We ran DFT (r2SCAN) on Ba2MgIn4Sn3 in P-4m2 and found that its nearest neighbours (In–Sn) is 2.87 Å, its nearest neighbours (Mg–In) is 2.97 Å and its nearest neighbours (Ba–Mg) is 3.86 Å.
When rhombohedral Cm6ZrO12 in R-3 is calculated with DFT (r2SCAN), the nearest neighbours (Zr–O) is 2.12 Å and the nearest neighbours (Cm–O) is 2.26 Å.
We ran DFT (r2SCAN) on tetragonal MnTa2B2 in P4/mbm and found that its bulk modulus is 257 GPa.
We ran r2SCAN+rVV10 with HSE06 band edges on cubic CaS(100) on a hexagonal MnTe(10-12) substrate and found that its valence offset (film less substrate) is -1.88 eV and its conduction offset (film less substrate) is 0.455 eV.
When V4Al41 in F-43m is calculated with DFT (r2SCAN), the colour CIELAB (L*) is 87, the colour CIELAB (a*) is 1, the colour CIELAB (b*) is -2 and the colour CIELAB (C*) is 3.
When triclinic AuGd3O6 in P-1 is calculated with DFT (r2SCAN), the net magnetic moment is 0.00 μB/atom.
We ran DFT (r2SCAN) on orthorhombic Co6Hf3B3Si2Ge in Fmm2 ((001) biaxial strain, ε = -1.5%) and found that its longest distance from Hf to its first shell of neighbours is 3.093 Å and its strain normal to the (001) plane is 1.331 %.
When monoclinic Au2F in C2 is calculated with DFT (r2SCAN), the electrons per atom (filled shells, Au 5d) is 9.6, the band centre from the Fermi level (filled shells, Au 5d) is -3.41 eV, the electrons per atom (filled shells, F 2p) is 5.7 and the band centre from the Fermi level (filled shells, F 2p) is -3.67 eV.